Within DFT (r2SCAN), CaPdF₄ (space group I4/mcm, tetragonal) is found to have a total magnetic moment per formula unit of 0.00 μB.

Within DFT (r2SCAN), NaLa₂AuO₄ (space group C222, orthorhombic) is found to have a magnetic moment per formula unit of 0.00 μB.

Within DFT (LDA), manganous bromide (MnBr₂) (space group P3̄m1, trigonal) (remark: not the ground state) is found to have a magnetic moment of 5.00 μB/formula unit.

Within DFT (r2SCAN), Dy₄SeS₃ (space group P6₃/mmc, hexagonal) (remark: 4f moments left out) is found to have a magnetic moment per formula unit of 0.00 μB.

barium ferroniobate (Ba₂FeNbO₆) (space group Fm3̄m, cubic) was studied in DFT (LDA) (remark: not the ground state), where its total magnetic moment equals 4.66 μB per formula unit.

SbNH3Cl5 (space group P1) was studied in optB86b-vdW, where its net moment equals 0.00 μB/formula unit.

RbNaS (space group P4/nmm, tetragonal) was studied in DFT (r2SCAN), where its magnetic moment per formula unit equals 0.00 μB.

MnCo₂CuInSi (space group Cm, monoclinic) was studied in DFT (r2SCAN), where its total magnetic moment equals 6.78 μB per formula unit.

AsSI (space group Pna21) was studied in r2SCAN+rVV10, where its total spin moment equals 0.00 μB/formula unit.

Within MS0, Be₂Pr₂GeO₇ (space group P4̄2₁m, tetragonal) (remark: not the ground state) is found to have a net magnetic moment of 4.00 μB/formula unit.

Within DFT (r2SCAN), CsGe₂I₆ (space group Fm3̄m, cubic) is found to have a net magnetic moment of 0.00 μB per formula unit.

LiBeVO₄ (space group I2₁2₁2₁, orthorhombic) was studied in r2SCAN+U, where its magnetic moment equals 0.00 μB per formula unit.

LiCoAs (space group P4/nmm) was studied in r2SCAN+rVV10, where its net magnetic moment equals 0.00 μB per formula unit.

Ta₁₂HgGa₃SnC₈ (space group P3m1, trigonal) was studied in DFT (r2SCAN), where its net magnetic moment equals 0.00 μB/formula unit.

Cs3ZnAsO (space group P63mc) was studied in DFT (r2SCAN), where its magnetic moment per formula unit equals 0.00 μB.

Pt₂B (space group Pnnm, orthorhombic) was studied in DFT (r2SCAN), where its total spin moment per formula unit equals 0.00 μB.

Within DFT (LDA), Fe₂Ni₃Pd (space group P4/mmm, tetragonal) (remark: another spin order may be lower) is found to have a net moment of 7.22 μB/formula unit.

cotunnite-type strontium dihydride (space group Pnma, orthorhombic) was studied in r2SCAN+rVV10, where its magnetic moment per formula unit equals 0.00 μB.

Within DFT (r2SCAN), Cu₆CdZn₅ (space group P3̄m1, trigonal) is found to have a total spin moment of 0.00 μB/formula unit.

Within hybrid DFT (HSE06), spinel MgV2O4 (space group Fd-3m) (remark: not the ground state) is found to have a total spin moment of 4.00 μB/formula unit.

Within r2SCAN+rVV10, CsCu₄Se₄ (space group P2₁/m, monoclinic) is found to have a magnetic moment per formula unit of 0.00 μB.

Within DFT (r2SCAN), Cs₂NiSbAs (space group Ama2, orthorhombic) is found to have a total magnetic moment of 0.00 μB per formula unit.

Within DFT (r2SCAN), Ba₂NiAs₂ (space group Immm, orthorhombic) is found to have a magnetic moment per formula unit of 0.00 μB.

Within DFT (r2SCAN), Ta2WRu (space group Fm-3m) is found to have a magnetic moment per formula unit of 0.00 μB.

P2-NaCoO2 (space group P63/mmc) was studied in DFT (r2SCAN), where its net moment per formula unit equals 0.00 μB.

Mg₂ZnBN₃ (space group P6₃/mmc, hexagonal) was studied in r2SCAN+rVV10, where its net moment per formula unit equals 0.00 μB.

Within r2SCAN+rVV10, KNaGa2Se4 (space group I422) is found to have a net magnetic moment of 0.00 μB per formula unit.

Within DFT (r2SCAN), NiCu5Zn2 (space group I4/mmm) is found to have a magnetic moment of 0.00 μB per formula unit.

Within r2SCAN+U, BaCo₂O₄ (space group P2₁2₁2₁, orthorhombic) is found to have a magnetic moment of 0.00 μB per formula unit.

Within r2SCAN+U, Cu₃₂Hg₁₅CrO₆₄ (space group I4̄, tetragonal) (remark: the magnetic order is undecided) is found to have a total magnetic moment of 3.73 μB/formula unit.

Within r2SCAN+rVV10, Sr₃In₈Sn₃ (space group Immm, orthorhombic) is found to have a net magnetic moment of 0.00 μB per formula unit.

WVTe₄ (space group P6̄m2, hexagonal) was studied in r2SCAN0 (remark: another spin order may be lower), where its total magnetic moment equals 1.00 μB per formula unit.